DFT results

r2SCAN gives BaCuGe (space group Pnma, no. 62) a plasma frequency of 2.31 eV, a rms Fermi velocity of 3.24 ×10⁵ m/s, a resistivity times mean free path of 33.6 ×10⁻¹⁶ Ω m², a lowest plasma frequency of 0.93 eV, a highest plasma frequency of 3.75 eV and a resistivity times mean free path along best axis of 13.3 ×10⁻¹⁶ Ω m². r2SCAN predicts that Zr$_2$CuZn$_2$ (space group C2/m, no. 12) has a plasma frequency of 2.78 eV, a rms Fermi velocity of 2.66 ×10⁵ m/s, a resistivity times mean free path of 18.4 ×10⁻¹⁶ Ω m², a lowest plasma frequency of 2.48 eV, a highest plasma frequency of 3.13 eV and a resistivity times mean free path along best axis of 14.6 ×10⁻¹⁶ Ω m². r2SCAN predicts that Co4Zn9 (space group I-43m) has a plasma frequency of 4.18 eV, a rms Fermi velocity of 4.65 ×10⁵ m/s, a resistivity times mean free path of 20.5 ×10⁻¹⁶ Ω m² and a spin polarisation of current of 95 %. r2SCAN predicts that NbFeP$_2$ (space group Pnma, no. 62) has a plasma frequency of 2.53 eV, a rms Fermi velocity of 2.72 ×10⁵ m/s, a resistivity times mean free path of 23.8 ×10⁻¹⁶ Ω m², a lowest plasma frequency of 2.12 eV, a highest plasma frequency of 2.74 eV and a resistivity times mean free path along best axis of 18.8 ×10⁻¹⁶ Ω m². r2SCAN predicts that Ta$_2$NbIr (space group Ama2, no. 40) has a plasma frequency of 3.92 eV, a rms Fermi velocity of 5.35 ×10⁵ m/s, a resistivity times mean free path of 17.6 ×10⁻¹⁶ Ω m², a lowest plasma frequency of 3.91 eV, a highest plasma frequency of 3.92 eV and a resistivity times mean free path along best axis of 17.5 ×10⁻¹⁶ Ω m². r2SCAN gives Ca$_2$Pd$_4$BiSb$_3$ (space group P-4m2, no. 115) a plasma frequency of 4.01 eV, a rms Fermi velocity of 6.30 ×10⁵ m/s, a resistivity times mean free path of 19.9 ×10⁻¹⁶ Ω m², a lowest plasma frequency of 3.67 eV, a highest plasma frequency of 4.18 eV and a resistivity times mean free path along best axis of 18.1 ×10⁻¹⁶ Ω m². r2SCAN predicts that Y$_4$Au$_3$Sn (space group Pmm2, no. 25) has a plasma frequency of 3.00 eV, a rms Fermi velocity of 3.72 ×10⁵ m/s, a resistivity times mean free path of 22.5 ×10⁻¹⁶ Ω m², a lowest plasma frequency of 1.26 eV, a highest plasma frequency of 4.43 eV and a resistivity times mean free path along best axis of 11.1 ×10⁻¹⁶ Ω m². r2SCAN+rVV10 gives SiSe2F5 (space group C2/m) a plasma frequency of 1.69 eV, a rms Fermi velocity of 3.99 ×10⁵ m/s, a resistivity times mean free path of 68.2 ×10⁻¹⁶ Ω m², a lowest plasma frequency of 0.06 eV, a highest plasma frequency of 2.93 eV and a resistivity times mean free path along best axis of 22.8 ×10⁻¹⁶ Ω m².